DFT results

With r2SCAN+rVV10, we obtain for Ba3TiS5 (space group I4/mcm, #140) an entropy of lattice vibrations at 50 K of 46.8 J/(mol K), an entropy of lattice vibrations at 100 K of 127.8 J/(mol K), an entropy of lattice vibrations at 200 K of 247.5 J/(mol K), an entropy of lattice vibrations at 298 K of 327.6 J/(mol K), an entropy of lattice vibrations at 600 K of 477.0 J/(mol K) and an entropy of lattice vibrations at 1000 K of 590.4 J/(mol K).
With DFT-r2SCAN, we obtain for Ti3Rh5 (space group Pbam) an entropy of lattice vibrations at 50 K of 18.4 J/(mol K), an entropy of lattice vibrations at 100 K of 76.0 J/(mol K), an entropy of lattice vibrations at 200 K of 180.8 J/(mol K), an entropy of lattice vibrations at 298 K of 252.8 J/(mol K), an entropy of lattice vibrations at 600 K of 387.2 J/(mol K) and an entropy of lattice vibrations at 1000 K of 488.0 J/(mol K).
With r2SCAN+U, we obtain for BaV3O8 (space group P-1, #2) an entropy of lattice vibrations at 50 K of 25 J/(mol K), an entropy of lattice vibrations at 100 K of 74 J/(mol K), an entropy of lattice vibrations at 200 K of 172 J/(mol K), an entropy of lattice vibrations at 298 K of 252 J/(mol K), an entropy of lattice vibrations at 600 K of 427 J/(mol K) and an entropy of lattice vibrations at 1000 K of 571 J/(mol K).
With DFT-r2SCAN, we obtain for ThFeAsN (space group P4/nmm, #129) an entropy of lattice vibrations at 50 K of 13.2 J/(mol K), an entropy of lattice vibrations at 100 K of 39.6 J/(mol K), an entropy of lattice vibrations at 200 K of 85.2 J/(mol K), an entropy of lattice vibrations at 298 K of 118.0 J/(mol K), an entropy of lattice vibrations at 600 K of 182.8 J/(mol K) and an entropy of lattice vibrations at 1000 K of 232.8 J/(mol K).
With DFT-r2SCAN, we obtain for double perovskite Sr2DyRuO6 an entropy of lattice vibrations at 50 K of 18 J/(mol K), an entropy of lattice vibrations at 100 K of 66 J/(mol K), an entropy of lattice vibrations at 200 K of 159 J/(mol K), an entropy of lattice vibrations at 298 K of 234 J/(mol K), an entropy of lattice vibrations at 600 K of 389 J/(mol K) and an entropy of lattice vibrations at 1000 K of 512 J/(mol K).
Calculations on Ca2CrTaO6 (space group P2_1/c, #14) with r2SCAN+U yield an entropy of lattice vibrations at 50 K of 8 J/(mol K), an entropy of lattice vibrations at 100 K of 38 J/(mol K), an entropy of lattice vibrations at 200 K of 116 J/(mol K), an entropy of lattice vibrations at 298 K of 185 J/(mol K), an entropy of lattice vibrations at 600 K of 335 J/(mol K) and an entropy of lattice vibrations at 1000 K of 457 J/(mol K).
With DFT-r2SCAN, we obtain for Zn3As2O6 (space group Pbam, #55) an entropy of lattice vibrations at 50 K of 29 J/(mol K), an entropy of lattice vibrations at 100 K of 82 J/(mol K), an entropy of lattice vibrations at 200 K of 180 J/(mol K), an entropy of lattice vibrations at 298 K of 258 J/(mol K), an entropy of lattice vibrations at 600 K of 425 J/(mol K) and an entropy of lattice vibrations at 1000 K of 558 J/(mol K).
With DFT-r2SCAN, we obtain for LiBaZr2F11 (space group I4/m, #87) an entropy of lattice vibrations at 50 K of 27 J/(mol K), an entropy of lattice vibrations at 100 K of 92 J/(mol K), an entropy of lattice vibrations at 200 K of 232 J/(mol K), an entropy of lattice vibrations at 298 K of 348 J/(mol K), an entropy of lattice vibrations at 600 K of 585 J/(mol K) and an entropy of lattice vibrations at 1000 K of 770 J/(mol K).
Calculations on Sr2LaRuO6 (space group P2_1/c, #14) with DFT-r2SCAN yield an entropy of lattice vibrations at 50 K of 21 J/(mol K), an entropy of lattice vibrations at 100 K of 72 J/(mol K), an entropy of lattice vibrations at 200 K of 168 J/(mol K), an entropy of lattice vibrations at 298 K of 245 J/(mol K), an entropy of lattice vibrations at 600 K of 402 J/(mol K) and an entropy of lattice vibrations at 1000 K of 525 J/(mol K).
Calculations on TaSe3 (space group P21/m) with r2SCAN+rVV10 yield an entropy of lattice vibrations at 50 K of 13.2 J/(mol K), an entropy of lattice vibrations at 100 K of 45.6 J/(mol K), an entropy of lattice vibrations at 200 K of 100.0 J/(mol K), an entropy of lattice vibrations at 298 K of 136.8 J/(mol K), an entropy of lattice vibrations at 600 K of 204.8 J/(mol K) and an entropy of lattice vibrations at 1000 K of 255.2 J/(mol K).
With DFT-r2SCAN, we obtain for K2NaAlO3 (space group Cmme, #67) an entropy of lattice vibrations at 50 K of 11.2 J/(mol K), an entropy of lattice vibrations at 100 K of 44.8 J/(mol K), an entropy of lattice vibrations at 200 K of 111.3 J/(mol K), an entropy of lattice vibrations at 298 K of 163.8 J/(mol K), an entropy of lattice vibrations at 600 K of 271.6 J/(mol K) and an entropy of lattice vibrations at 1000 K of 357.7 J/(mol K).
With DFT-r2SCAN, we obtain for Zr3O (space group R32, #155) an entropy of lattice vibrations at 50 K of 6.8 J/(mol K), an entropy of lattice vibrations at 100 K of 30.4 J/(mol K), an entropy of lattice vibrations at 200 K of 75.2 J/(mol K), an entropy of lattice vibrations at 298 K of 108.8 J/(mol K), an entropy of lattice vibrations at 600 K of 174.0 J/(mol K) and an entropy of lattice vibrations at 1000 K of 224.0 J/(mol K).
Calculations on Sc3Ni2Si3 (space group Cmcm, #63) with DFT-r2SCAN yield an entropy of lattice vibrations at 50 K of 8.8 J/(mol K), an entropy of lattice vibrations at 100 K of 47.2 J/(mol K), an entropy of lattice vibrations at 200 K of 134.4 J/(mol K), an entropy of lattice vibrations at 298 K of 201.6 J/(mol K), an entropy of lattice vibrations at 600 K of 332.8 J/(mol K) and an entropy of lattice vibrations at 1000 K of 432.8 J/(mol K).
Calculations on PbHoCuSe3 (space group Pnma, #62) with DFT-r2SCAN yield an entropy of lattice vibrations at 50 K of 51.0 J/(mol K), an entropy of lattice vibrations at 100 K of 118.8 J/(mol K), an entropy of lattice vibrations at 200 K of 210.6 J/(mol K), an entropy of lattice vibrations at 298 K of 267.6 J/(mol K), an entropy of lattice vibrations at 600 K of 370.8 J/(mol K) and an entropy of lattice vibrations at 1000 K of 447.0 J/(mol K).
Calculations on Na2CeCdO4 (space group P2/m, #10) with DFT-r2SCAN yield an entropy of lattice vibrations at 50 K of 15.2 J/(mol K), an entropy of lattice vibrations at 100 K of 56.8 J/(mol K), an entropy of lattice vibrations at 200 K of 140.8 J/(mol K), an entropy of lattice vibrations at 298 K of 206.4 J/(mol K), an entropy of lattice vibrations at 600 K of 336.0 J/(mol K) and an entropy of lattice vibrations at 1000 K of 435.2 J/(mol K).
With r2SCAN+U, we obtain for MnHfO3 (space group R-3, #148) an entropy of lattice vibrations at 50 K of 7.5 J/(mol K), an entropy of lattice vibrations at 100 K of 27.0 J/(mol K), an entropy of lattice vibrations at 200 K of 70.0 J/(mol K), an entropy of lattice vibrations at 298 K of 106.0 J/(mol K), an entropy of lattice vibrations at 600 K of 182.5 J/(mol K) and an entropy of lattice vibrations at 1000 K of 244.0 J/(mol K).
Calculations on KNO2 (space group P21/c) with DFT-r2SCAN yield an entropy of lattice vibrations at 50 K of 20.0 J/(mol K), an entropy of lattice vibrations at 100 K of 52.0 J/(mol K), an entropy of lattice vibrations at 200 K of 96.8 J/(mol K), an entropy of lattice vibrations at 298 K of 126.0 J/(mol K), an entropy of lattice vibrations at 600 K of 183.6 J/(mol K) and an entropy of lattice vibrations at 1000 K of 230.4 J/(mol K). When KNO2 (rhombic) is measured, the standard entropy is 36.35 cal/(mol K) (298 K).
With DFT-r2SCAN, we obtain for BaGaTeO6 (space group P-31c, #163) an entropy of lattice vibrations at 50 K of 21.6 J/(mol K), an entropy of lattice vibrations at 100 K of 63.9 J/(mol K), an entropy of lattice vibrations at 200 K of 143.1 J/(mol K), an entropy of lattice vibrations at 298 K of 207.0 J/(mol K), an entropy of lattice vibrations at 600 K of 343.8 J/(mol K) and an entropy of lattice vibrations at 1000 K of 453.6 J/(mol K).
Calculations on CuBeGaSe3 (space group Cm, #8) with DFT-r2SCAN yield an entropy of lattice vibrations at 50 K of 21.0 J/(mol K), an entropy of lattice vibrations at 100 K of 64.2 J/(mol K), an entropy of lattice vibrations at 200 K of 136.2 J/(mol K), an entropy of lattice vibrations at 298 K of 187.8 J/(mol K), an entropy of lattice vibrations at 600 K of 286.2 J/(mol K) and an entropy of lattice vibrations at 1000 K of 361.2 J/(mol K).
Calculations on AgAlGeSe4 (space group I-4, #82) with r2SCAN+rVV10 yield an entropy of lattice vibrations at 50 K of 41.3 J/(mol K), an entropy of lattice vibrations at 100 K of 101.5 J/(mol K), an entropy of lattice vibrations at 200 K of 193.9 J/(mol K), an entropy of lattice vibrations at 298 K of 256.2 J/(mol K), an entropy of lattice vibrations at 600 K of 373.8 J/(mol K) and an entropy of lattice vibrations at 1000 K of 462.0 J/(mol K).
With DFT-r2SCAN, we obtain for Gd2W2O9 (space group P2_1/c, #14) an entropy of lattice vibrations at 50 K of 22 J/(mol K), an entropy of lattice vibrations at 100 K of 74 J/(mol K), an entropy of lattice vibrations at 200 K of 179 J/(mol K), an entropy of lattice vibrations at 298 K of 268 J/(mol K), an entropy of lattice vibrations at 600 K of 460 J/(mol K) and an entropy of lattice vibrations at 1000 K of 618 J/(mol K). As measured, it has a standard entropy of 361 J/(mol K) (298 K).
Calculations on VMoO5 (space group P4/n, #85) with r2SCAN+U+rVV10 yield an entropy of lattice vibrations at 50 K of 9.8 J/(mol K), an entropy of lattice vibrations at 100 K of 33.6 J/(mol K), an entropy of lattice vibrations at 200 K of 87.5 J/(mol K), an entropy of lattice vibrations at 298 K of 133.0 J/(mol K), an entropy of lattice vibrations at 600 K of 232.4 J/(mol K) and an entropy of lattice vibrations at 1000 K of 315.7 J/(mol K).
With DFT-r2SCAN, we obtain for USi3 (space group Pm-3m) an entropy of lattice vibrations at 50 K of 7.6 J/(mol K), an entropy of lattice vibrations at 100 K of 30.4 J/(mol K), an entropy of lattice vibrations at 200 K of 76.0 J/(mol K), an entropy of lattice vibrations at 298 K of 110.0 J/(mol K), an entropy of lattice vibrations at 600 K of 176.0 J/(mol K) and an entropy of lattice vibrations at 1000 K of 226.0 J/(mol K). When it is measured, the standard entropy is 106.3 J/(mol K) (cubic, 298 K).
With r2SCAN+rVV10, we obtain for PbVO3Cl (space group Pnma, #62) an entropy of lattice vibrations at 50 K of 23.4 J/(mol K), an entropy of lattice vibrations at 100 K of 57.6 J/(mol K), an entropy of lattice vibrations at 200 K of 116.4 J/(mol K), an entropy of lattice vibrations at 298 K of 160.2 J/(mol K), an entropy of lattice vibrations at 600 K of 251.4 J/(mol K) and an entropy of lattice vibrations at 1000 K of 324.6 J/(mol K).